DFT results

## MgO₄Zn₃ [Amm2]
rigid-ion Morse (force field) results
cell volume V (16 atoms): 196.1 Å³

## AgAlSSe [Cc]
LDA results
cell volume V (Z = 4): 350.6 Å³
volume per atom: 21.91 Å³

## Cs2Rb2BeP2 [R-3m]
r2SCAN results
cell volume V (hexagonal axes): 812.4 Å³
number of atoms in the cell: 21

## NdCdGa [P-62m]
r2SCAN results
cell volume V: 212.6 Å³
number of atoms in the cell: 9

## AuCa₂Ni₃ [R3̄m]
PET-OMat-S (machine-learned potential) results
cell volume V (hexagonal axes): 303.6 Å³
number of atoms in the cell: 18

## Hg₇NbTe₁₆Tl₁₆ [P1]
r²SCAN+rVV10 results
cell volume V (40 atoms): 1334 Å³

## In2ZrBr6 [P-3]
r²SCAN+rVV10 results
cell volume V (Z = 1): 286.7 Å³

## Br₆CdRb₂Sn [R3]
PET-MAD-S 1.6 (machine-learned potential) results
cell volume V (hexagonal axes): 1058 Å³
number of atoms in the cell: 30
volume per atom: 35.26 Å³

## wurtzite GaP
PET-MAD-S 1.6 (machine-learned potential) results
cell volume V (4 atoms): 80.95 Å³
volume per atom: 20.24 Å³

## Cr₂Ge₂HgRb₃ [Pmmn]
PBE results
cell volume V: 598.6 Å³
number of formula units Z: 2

## NbAgNi4 [F-43m]
HSE06 results
cell volume V: 297.2 Å³
number of atoms in the cell: 24

## RbK2NaCl4 [Cmcm]
r²SCAN+rVV10 results
cell volume V: 987.8 Å³
number of atoms in the cell: 32

## Na2PtO2 [P-3m1]
PBEsol results
cell volume V (5 atoms): 80.76 Å³

## AlAs [Pa-3]
r2SCAN results
cell volume V: 338.3 Å³
number of formula units Z: 8

## Li₃Sb [P4/mmm]
LDA results
cell volume V (4 atoms): 69.45 Å³

## Ge₂Mg₂Pb₄S₇Se [Fmm2]
PET-OMat-S (machine-learned potential) results
cell volume V (64 atoms): 1506 Å³

## InLiS₂ [Fd3̄m]
r2SCAN results
cell volume V (Z = 16): 1202 Å³

## Ge₂Sr [Pnma]
r2SCAN results
cell volume V (Z = 8): 648.7 Å³

## MnNi₂Tl [Fm3̄m]
PBE results
cell volume V: 231.0 Å³
number of atoms in the cell: 16
volume per atom: 14.44 Å³

## B₂BaF₂O₃ [P31m]
r2SCAN results
cell volume V: 87.12 Å³
number of atoms in the cell: 8
volume per atom: 10.89 Å³

## E-phase NiSiTi
r2SCAN results
cell volume V (12 atoms): 155.5 Å³
volume per atom: 12.96 Å³

## HfO₄Zr [Pmmn]
PBE results
cell volume V: 136.5 Å³
number of atoms in the cell: 12
volume per atom: 11.37 Å³

## GaVC2 [P63mc]
PET-OMAD-S (machine-learned potential) results
cell volume V: 94.22 Å³
number of atoms in the cell: 8
volume per atom: 11.78 Å³

## CuMgSi2O6 [P21/c]
r2SCAN results
cell volume V: 425.6 Å³
number of atoms in the cell: 40